rhombohedral F12HfNi3Rb2 (#166) was studied in PBE+U (remark: another spin order may be lower), where its magnetic moment per formula unit equals 2.00 μB.

triclinic CrMn2O5 (#2) was studied in HSE06, where its total magnetic moment per formula unit equals 4.0 μB.

Within r2SCAN+U, rhombohedral Mn2O6PtTi (#146) is found to have a total spin moment per formula unit of 0.00 μB.

tetragonal Ag2RuV (#129) was studied in r2SCAN, where its net moment per formula unit equals 0.00 μB.

Within r2SCAN, FeOsO4 (C2/m) (remark: other calculations of this phase find no net moment) is found to have a net magnetic moment of 3.17 μB per formula unit.

Within PBEsol+SOC, orthorhombic NiO2Zn (#47) is found to have a net magnetic moment of 0.00 μB per formula unit.

orthorhombic N5Nb2Ti2 (#63) was studied in PBEsol, where its net moment per formula unit equals 0.00 μB.

Within r2SCAN, Li2Hg4O3 (Fmm2) is found to have a total magnetic moment of 0.00 μB per formula unit.

monoclinic NbS6Ti (#6) was studied in rev-vdW-DF2, where its magnetic moment equals 0.00 μB per formula unit.

Within PBE, fluorite-type SiO2 (Fm-3m) is found to have a total spin moment of 0.00 μB/formula unit.

Within r2SCAN, tetragonal SSb2Sc2SrZr2 (#139) is found to have a net magnetic moment of 0.00 μB/formula unit.

KV8O14 (Pmc21) was studied in r2SCAN (remark: the magnetic order is undecided), where its total magnetic moment per formula unit equals 0.00 μB.

hexagonal Mo2S8VW (#187) was studied in LDA, where its magnetic moment equals 0.03 μB per formula unit.

tetragonal AlCuS4Zn2 (#121) was studied in r2SCAN, where its total spin moment equals 0.00 μB per formula unit.

Within HSE06+D3, GaNbN2 (R3m) is found to have a total magnetic moment of 0.00 μB per formula unit.

monoclinic Au5Mn2 (#12) was studied in r2SCAN, where its total spin moment equals 0.00 μB per formula unit.